Calculated properties

According to DFT-r2SCAN, Ga<sub>2</sub>La<sub>3</sub>Ge<sub>3</sub> (I4cm) has a nearest neighbours (Ga–Ge) of 2.63 Å and a nearest neighbours (La–Ge) of 2.88 Å.

At the r²SCAN+U and HSE06 level, TiFe<sub>2</sub>Ba<sub>3</sub>O<sub>9</sub> (P6<sub>3</sub>mc) shows a static dielectric constant of 31.

At the DFT-PBEsol level, SiGe<sub>3</sub> (Cmcm) shows a lowest optical phonon at the zone centre (negative if imaginary) of 59.24 cm⁻¹, a mean lattice thermal conductivity at 300 K of 45.81 W/(m K) and a mean lattice thermal conductivity at 300 K with a single isotope of each element of 52.20 W/(m K).

At the BEEF-vdW, with its ensemble's spread level, PdMn (Pm-3m) shows a formation energy of -0.4 eV/atom.

According to r²SCAN + SOC, AgNbTeO6 (P-31c) (remark: The undoped crystal's own electrons and holes change the coefficient by 10 μV/K or more up to 10¹⁸ per cm³ at 600 K and up to 10¹⁹ at 900 K, and the second set's often at heavier doping and lower temperature too. Those values, of which some even have their sign reversed, hang on the gap, and on giving electrons and holes the same relaxation time. r2SCAN usually makes a gap too narrow. HSE06 gives these bands a gap of 1.99 eV) has a undoped Seebeck coefficient (600 K) of -495 μV/K and a undoped Seebeck coefficient (900 K) of -385 μV/K.

According to DFT-HSE06, a TlKS(100) slab (P2<sub>1</sub>/m) (film thickness 16.7 Å) has a computed band gap of 2.1 eV.

At the DFT-r2SCAN level, Ga<sub>2</sub>InMg (Pmmn) shows a resistivity times mean free path along worst axis of 10.3 ×10⁻¹⁶ Ω m².

At the DFT-r2SCAN level, Nb2Co2Zn (Immm) shows a formation energy of 0.0 eV/atom.